| crystal | symmetry | theory | result |
|---|---|---|---|
| ScCo2Si2 (scandium cobalt silicide) | I4/mmm, no. 139 | LDA | volume of the conventional unit cell (10 atoms) 129.7 Å³; volume per atom 12.97 Å³ |
| Ta2O5 (tantalum(V) oxide) | C2/m, no. 12 | PET-MAD-S 1.6 (machine-learned potential) | volume of the conventional unit cell 242.2 Å³; number of atoms in the cell 14 |
| BaO6SnSrTi | P4mm, no. 99 | SevenNet-l3i5+D3(BJ) (machine-learned potential) | volume of the conventional unit cell (10 atoms) 132.2 Å³ |
| HfInS (hafnium indium sulfide) | P4/nmm, no. 129 | r2SCAN | volume of the conventional unit cell (6 atoms) 119.7 Å³; volume per atom 19.95 Å³ |
| O4SiSn | Pnc2, no. 30 | LDA | volume of the conventional unit cell 115.9 Å³; number of formula units Z 2; volume per atom 9.661 Å³ |
| Be2Cd3S4Te | I-4m2 | PET-OMat-S (machine-learned potential) | volume of the conventional unit cell (Z = 2) 450.2 Å³ |
| Sr4GeSeBr2 | P2/m | r2SCAN | volume of the conventional unit cell 270.0 Å³; number of formula units Z 1 |
| GeS4Si | I-4, no. 82 | MACE-MPA-0 (machine-learned potential) | volume of the conventional unit cell (12 atoms) 291.4 Å³ |
| CsLi2Mo6N39Ti30 | P-3, no. 147 | r2SCAN | volume of the conventional unit cell (Z = 1) 794.8 Å³ |
| Ag3Al2GaLi3Sc3 | Imm2, no. 44 | PET-MAD-S 1.6 (machine-learned potential) | volume of the conventional unit cell 407.2 Å³; number of formula units Z 2 |
| TaAs (tantalum arsenide) | I41md, no. 109 | PBEsol | volume of the conventional unit cell (8 atoms) 136.2 Å³ |
| zinc-blende cuprous chloride | - | PBEsol | volume of the conventional unit cell 151.4 Å³; number of atoms in the cell 8 |
| Cu-Co-Ni compound Cu6CoNi | P-6m2, no. 187 | PBEsol | volume of the conventional unit cell 88.29 Å³; number of atoms in the cell 8 |
| Sr-Ca-Zn compound SrCa2Zn2 | I4/mmm, no. 139 | r2SCAN | volume of the conventional unit cell (Z = 2) 316.7 Å³ |
| BeZn8As6 (beryllium zinc arsenide) | Pmma, no. 51 | r2SCAN | volume of the conventional unit cell 1187 Å³; number of formula units Z 4 |
| ZrNCl | P-3m1 | r2SCAN+D4 | volume of the conventional unit cell (6 atoms) 110.9 Å³ |
| ZnCN2 (zinc cyanamide) | I-42d, no. 122 | r2SCAN | volume of the conventional unit cell (32 atoms) 417.7 Å³ |
| AlC2Fe2GaLa4 | I4/mmm, no. 139 | r2SCAN+rVV10 | volume of the conventional unit cell 433.9 Å³; number of formula units Z 2 |
| B8O23Sb8Sr24Te | Amm2, no. 38 | r2SCANh | volume of the conventional unit cell 2804 Å³; number of atoms in the cell 128 |
| Li-Sr-Ga compound Li15Sr2Ga2 | R-3m, no. 166 | PBEsol | volume of the conventional unit cell (hexagonal axes) 1223 Å³; number of atoms in the cell 57 |
| NbOS5TaTl2 | Pmmm, no. 47 | PBEsol | volume of the conventional unit cell (Z = 1) 207.8 Å³; volume per atom 20.78 Å³ |
| Fe7Ga12 | P-1 | r2SCAN | volume of the conventional unit cell 266.8 Å³; number of formula units Z 1 |
| B3Ba6S12Sb | P21/c, no. 14 | optB88-vdW | volume of the conventional unit cell 2251 Å³; number of formula units Z 4 |
| Sc3Si2 (scandium silicide) | P4/mbm, no. 127 | PBEsol | volume of the conventional unit cell (Z = 2) 187.5 Å³; volume per atom 18.75 Å³ |